Simulation summary

HSE06 run on non-crystalline In2O3, Ag-for-In substitution, site-averaged (remark: this method failed its lab check; a learned potential made the glass; only 2 of 6 sites gave a value) finished: effective electron–electron correlation energy U (charge state 0) = 0.53 eV
r²SCAN run on Y2ScSnC (space group P4/mmm) finished: yttrium electric field gradient (V_zz) = -22.1 ×10²¹ V/m², asymmetry parameter η of the Y EFG tensor = 0.01, scandium electric field gradient (V_zz) = -12.6 ×10²¹ V/m², asymmetry parameter η of the Sc EFG tensor = 0.00, Sc quadrupolar coupling magnitude = 67.3 MHz, highest Sc NQR frequency = 14.4 MHz
r²SCAN run on PbTiV2O8 (space group Cc) finished: mean Bader charge on lead atoms = 1.56 e, mean Bader charge on titanium atoms = 2.41 e, mean Bader charge on vanadium atoms = 2.27 e, mean Bader charge on oxygen atoms = -1.06 e
r²SCAN run on Mo2IrB2 (space group P4/mbm) finished: molybdenum electric field gradient (V_zz) = 5.72 ×10²¹ V/m², asymmetry parameter η of the Mo EFG tensor = 0.27, Mo quadrupolar coupling magnitude = 3.04 MHz, highest Mo NQR frequency = 0.901 MHz, asymmetry parameter η of the B EFG tensor = 0.84
r2SCAN+rVV10 run on RbHgInI4 (space group C2/m) finished: E_form = -0.81 eV/atom
r2SCAN+rVV10 run on C7H7BrN2O (space group P-1) finished: dE_g/dP = 0.6 meV/GPa, theoretical derivative of the band gap with respect to ln V = -0.01 eV, theoretical volume deformation potential of the minimum direct band gap = -0.01 eV, bulk modulus = 13.8 GPa
r²SCAN run on SrLaSi2 (space group Cmcm) finished: E_form = -0.68 eV/atom
r²SCAN run on CaAg2ZnF8 (space group P-1) finished: theoretical VBM–CBM gap = 1.07 eV
PBEsol run on Sn3S4Se2, nanosheet, biaxial in-plane strain ε = +0.75% finished: ionization energy = 6.22 eV
PBEsol+DMFT run on V5C3P2 (space group R-3m), in the Ti5C3P2 lattice finished: max. long-lived d moment (PM state) = 0.275 μ_B, largest instantaneous d-shell magnetic moment = 1.806 μ_B, mass enhancement factor = 1.275
r²SCAN run on Sr3GaAlSn2 (space group Imm2) finished: E_form = -0.67 eV/atom
r²SCAN run on La4Sn2O (space group I4/mmm) finished: magnetic moment per atom = 0.21 μ_B/atom
HSE06 run on RbWF6 (space group P-1) finished: theoretical minimum direct band gap = 2.09 eV
PBEsol+SOC run on Heusler CrFe2Ga (remark: doubtful: the run may have ended in a false, metastable or unconverged electronic or spin state) finished: magnetic moment per atom = 0.10 μ_B/atom; vs observed: saturation moment per atom = 0.65 μB (L2_1)
r2SCAN shifted to the HSE06 gap run on CaOs2O6 (space group P-31m) finished: n_⊥c (λ = 589 nm) = 3.02, index of refraction along c at a wavelength of 589 nm = 2.28
r2SCAN+rVV10 run on SrAg5(11-21) [P6/mmm] grown on AlInN2(010) [Pmc21] [wurtzite (10-10)] (remark: this method failed a lab check: work of separation) finished: interfacial work of separation = 1.91 J/m²
r2SCAN+rVV10 run on Ba2CaPd3Bi4 (space group P-4m2) finished: C_abs/V of a small sphere in water (400–700 nm) = 17 μm²/μm³, C_abs/V of a small sphere in water (700–1350 nm) = 12 μm²/μm³
HSE06 run on Pb2MgReO6 (space group Fm-3m) finished: magnitude of the largest Re magnetic moment within atomic spheres = 0.50 μ_B
MACE-MPA-0 (machine-learned potential) run on NiPdAu2In8 (space group I4/mmm) finished: E_form = -0.26 eV/atom
r²SCAN run on ZrIrSb (space group F-43m), at 600 K finished: force from third-order IFCs as % of that from second-order IFCs at classical thermal displacements = 17, four-phonon percentage of the total scattering rate of heat-carrying phonons = 10, coherence contribution to lattice thermal conductivity in percent = 1
HSE06+SOC run on ZnZr(SO4)3 (space group R3c), electrons finished: S (900 K, doping 1e+18 cm⁻³) = -780 μV K⁻¹, S (900 K, doping 1e+19 cm⁻³) = -581 μV K⁻¹, S (900 K, doping 1e+20 cm⁻³) = -382 μV K⁻¹, S (900 K, doping 1e+21 cm⁻³) = -181 μV K⁻¹
r²SCAN run on Pd7Cu4Au (space group P-3m1) finished: E_form = -0.04 eV/atom
Tersoff (force field) run on zinc-blende SiGe (space group F-43m), +1.2% biaxial strain in the (110) plane finished: strain energy E_s = 3.562 meV/atom, average in-plane stress (σ_xx + σ_yy)/2 (tensile > 0) = 2.193 GPa
r²SCAN run on La2RhIrSn4 (space group Amm2) finished: mean Bader charge on lanthanum atoms = 1.56 e, mean Bader charge on rhodium atoms = -1.17 e, mean Bader charge on iridium atoms = -1.53 e, mean Bader charge on tin atoms = -0.10 e